Calculated properties

[r2SCAN] Eu2Zn2As3 (C2/m): sunlight absorbed by an opaque piece = 65 %, daylight through a 10 nm film = 43 %, width of hyperbolic range = 0.00 eV, mean interband ε2 from 800 to 2500 nm = 8.2
[r2SCAN+rVV10] C (R-3m): sunlight absorbed by an opaque piece = 74 %, daylight through a 10 nm film = 58 %, width of hyperbolic range = 0.00 eV, mean interband ε2 from 800 to 2500 nm = 9.6
[r2SCAN] BaCa2Ag2Sn2 (R-3m): sunlight absorbed by an opaque piece = 56 %, daylight through a 10 nm film = 24 %, width of hyperbolic range = 0.00 eV, mean interband ε2 from 800 to 2500 nm = 5.6
[r2SCAN] Cr2Al (I4/mmm): sunlight absorbed by an opaque piece = 47 %, daylight through a 10 nm film = 18 %, width of hyperbolic range = 0.00 eV, mean interband ε2 from 800 to 2500 nm = 23
[r2SCAN] SrGaTeO5 (C2/c): sunlight absorbed by an opaque piece = 79 %, daylight through a 10 nm film = 97 %, width of hyperbolic range = 0.97 eV, mean interband ε2 from 800 to 2500 nm = 2.6
[r2SCAN] Sr2CaSi2 (Immm): sunlight absorbed by an opaque piece = 57 %, daylight through a 10 nm film = 25 %, width of hyperbolic range = 0.00 eV, mean interband ε2 from 800 to 2500 nm = 7.7
[r2SCAN] LaAuAs (P63/mmc): sunlight absorbed by an opaque piece = 53 %, daylight through a 10 nm film = 31 %, width of hyperbolic range = 0.00 eV, mean interband ε2 from 800 to 2500 nm = 18
[r2SCAN] MgIrB (P-6m2): sunlight absorbed by an opaque piece = 30 %, width of hyperbolic range = 0.46 eV, mean interband ε2 from 800 to 2500 nm = 24
[r2SCAN+rVV10] Pb3SnSe4 (P4/mmm): sunlight absorbed by an opaque piece = 49 %, daylight through a 10 nm film = 15 %, width of hyperbolic range = 0.00 eV, mean interband ε2 from 800 to 2500 nm = 5.8
[r2SCAN+rVV10] Na2ZrSnSe4 (P2/m): sunlight absorbed by an opaque piece = 67 %, width of hyperbolic range = 0.00 eV, mean interband ε2 from 800 to 2500 nm = 3.5
[r2SCAN] LiFeP (P4/nmm): sunlight absorbed by an opaque piece = 56 %, daylight through a 10 nm film = 29 %, mean interband ε2 from 800 to 2500 nm = 13